| compound | space group | case | theory | remark | S (300 K, doping 1e+18 cm⁻³) [uV/K] | S (300 K, doping 1e+19 cm⁻³) [uV/K] | S (300 K, doping 1e+20 cm⁻³) [uV/K] | S (300 K, doping 1e+21 cm⁻³) [uV/K] |
|---|---|---|---|---|---|---|---|---|
| SiAsSe3 | R-3, No. 148 | positive charge carriers (holes) | r2SCAN + SOC | - | 511 | 313 | 124 | 26 |
| Ge(SeO3)2 | P21/c, No. 14 | positive charge carriers (holes) | r2SCAN + SOC | The holes are so heavy that they may hop rather than move in bands, which the calculation assumes | 757 | 559 | 362 | 175 |
| ordered inverse spinel MgGa2O4 | P4122, No. 91 | positive charge carriers (holes) | r2SCAN + SOC | - | 690 | 492 | 299 | 141 |
| TiP2O7 | Pa-3, No. 205 | conduction-band electrons | r2SCAN + SOC | - | -640 | -442 | -249 | -87 |